| Compound | Theory | Remark | Hole barrier [eV] |
|---|---|---|---|
| film of Ni3Al on a-ZrO2 | r²SCAN with HSE06 band edges | a learned potential made the glass; doubtful | 3.756 |
| film of crystalline TaZrN2 on a-HfO2, interfacial oxygen 7 nm⁻² | r²SCAN with HSE06 band edges | a learned potential made the glass; doubtful | 3.447 |
| Mn3Ti on amorphous HfSiO4 | r²SCAN with HSE06 band edges | a learned potential made the glass; doubtful | 4.722 |
| film of largely disordered AuLu on a-ZrO2, interfacial oxygen 2 nm⁻² | r²SCAN with HSE06 band edges | a learned potential made the glass; doubtful | 4.358 |
| a-Lu0.7Si0.3O1.65 on top of GaN | r²SCAN with hybrid band edges | a learned potential made the glass | 1.089 |
| BiOI monolayer/Ru(11-20) | r²SCAN+rVV10 with HSE06 band edges | this method failed a lab check: a barrier's change between two contacts, against spectra | 2.575 |
| PbI2 monolayer/Nb(100) | r²SCAN+rVV10 with HSE06 band edges | the sheet didn't stay whole; this method failed a lab check: a barrier's change between two contacts, against spectra | 1.58 |
| film of GaW on a-HfO2 | r²SCAN with HSE06 band edges | a learned potential made the glass; doubtful | 3.81 |
| crystalline Ni on amorphous Al2O3 with 4.5 O/nm² between them | r²SCAN with HSE06 band edges | a learned potential made the glass; doubtful | 2.793 |
| a-Ga0.9Lu0.1O1.09N0.27 on top of GaN | r²SCAN with hybrid band edges | a learned potential made the glass | 0.38 |
| a-Si0.5Zr0.5O1.45N0.36 on top of GaN | r²SCAN with hybrid band edges | a learned potential made the glass | 0.455 |
| film of TaTi on a-HfSiO4 | r²SCAN with HSE06 band edges | a learned potential made the glass; doubtful | 4.798 |
| film of crystalline Nb3Hf on a-ZrO2 | r²SCAN with HSE06 band edges | a learned potential made the glass; doubtful | 4.208 |
| film of Tc3Nb on a-Al2O3 | r²SCAN with HSE06 band edges | a learned potential made the glass; doubtful | 4.311 |
| film of largely disordered AlHf on a-ZrO2, interfacial oxygen 4.5 nm⁻² | r²SCAN with HSE06 band edges | a learned potential made the glass; doubtful | 4.322 |
| film of crystalline Pt on a-ZrO2, interfacial oxygen 4.5 nm⁻² | r²SCAN with HSE06 band edges | a learned potential made the glass; doubtful | 1.901 |
| CuGa on amorphous HfSiO4 | r²SCAN with HSE06 band edges | a learned potential made the glass; doubtful | 4.542 |
| orthorhombic Co2Si(001) contact on matlockite-type PbBrF(001) | r²SCAN+rVV10 with HSE06 band edges | this method failed a lab check: a barrier's change between two metals on one substrate | 2.63 |
| film of crystalline Hf3TiC4 on a-Al2O3 | r²SCAN with HSE06 band edges | a learned potential made the glass; doubtful | 3.577 |
| film of crystalline CrPd on a-ZrO2, interfacial oxygen 4.5 nm⁻² | r²SCAN with HSE06 band edges | a learned potential made the glass; doubtful | 3.135 |
| film of crystalline IrPt on a-HfSiO4 | r²SCAN with HSE06 band edges | a learned potential made the glass; doubtful | 3.22 |
| film of crystalline TiAlN2 on a-HfO2, interfacial oxygen 4.5 nm⁻² | r²SCAN with HSE06 band edges | a learned potential made the glass; doubtful | 3.251 |
| film of largely disordered IrZr on a-HfO2, interfacial oxygen 4.5 nm⁻² | r²SCAN with HSE06 band edges | a learned potential made the glass; doubtful | 4.201 |
| film of CrIr on a-HfO2 | r²SCAN with HSE06 band edges | a learned potential made the glass; doubtful | 3.494 |